Calculated properties

| Compound | Space group | System | Functional | Remark | Result |
|---|---|---|---|---|---|
| InSrK2 | P4/mmm | - | PET-OMat-S (machine-learned potential) | - | wavenumber of the lowest-lying optical phonon at the Brillouin zone centre (negative if imaginary) 37.00 1/cm |
| WRbCs2F6 | Fm-3m | - | r2SCAN+U | - | paramagnetic Curie–Weiss temperature -1.3 K |
| Zn6Pt3Ba2 | P-62m | - | r²SCAN | - | DOS at EF with SOC 0.38 per eV per atom |
| CaAl2Si2-type Mg2BaAs2 | - | O incorporated on the As sublattice (OAs), under the most favorable growth conditions for the defect | r2SCAN+rVV10 with HSE06 band edges | - | ΔHf (EF = E_VBM + Eg/2) 1.88 eV |
| perovskite RhCaO3 | - | - | r²SCAN | - | volume 11 A^3/atom |
| ZnCs2P2Se6 | P-1 | - | r2SCAN+rVV10 | - | normalized first moment of the occupied Se 4p projected density of states about the VBM -1.92 eV |
| BiCa2CsO5 | Immm | - | DD-PBE0 | - | calculated Eg (direct) 3.760 eV |
| Si2N2O | Cmc2_1 | N-vacancy pair (NO–VO) | HSE | at or just beyond a band edge in HSE06 | (-3/-2) triple acceptor level above the valence band 6.64 eV; (-3/-2) triple acceptor level below the conduction band -0.04 eV |
| Fe3Cr | Pm-3n | - | r²SCAN | - | principal EFG component Vzz at the Cr site 0.00 ×10²¹ V/m²; principal EFG component Vzz at the Fe site -4.60 ×10²¹ V/m²; electric field gradient asymmetry η at the iron nucleus 0.00 |
| BiZrY | P4/nmm | (100) face, film thickness 8.6 Å | r²SCAN | - | surface energy per unit area 1.3 J/m2 |
| hexagonal GaYO3 | P6_3cm | Se incorporated on the O sublattice (SeO) (site 3 of 4), substituted fraction x = 1/18 | evGW0@r2SCAN | - | calculated largest energy gap near the Fermi level 4.366 eV; calculated HOMO-LUMO energy gap ΔEHL 4.366 eV |
| Al3AsTe2 | C2/m | - | r²SCAN | - | density of states N(E) averaged over approximately EF ± 0.4 eV 0.254 states/eV per atom; highest phonon frequency at q = 0 for the cell used in the calculation 305.6 1/cm |